{"compound": "orthorhombic K2TeCl5", "space_group": "Cmcm, orthorhombic", "method": "r2SCAN+rVV10", "VLT (10 nm film) [%]": 98, "bandwidth of hyperbolic dispersion [eV]": 2.16, "average interband dielectric loss factor ε″ over the 800–2500 nm band": 0.00}
{"compound": "Ba2HgBiSb", "space_group": "P21/m", "method": "DFT-r2SCAN", "atomic volume [Å^3/atom]": 39}